First-principles data

* hexagonal CoAl₅ in P-62m, #189: optB88-vdW volume of the conventional unit cell (6 atoms) 88.03 Å³
* hexagonal Ga₂AlSb₃ in P6₃mc, #186: GGA-PBEsol volume of the conventional unit cell 344.7 Å³, number of formula units Z 2, volume per atom 28.72 Å³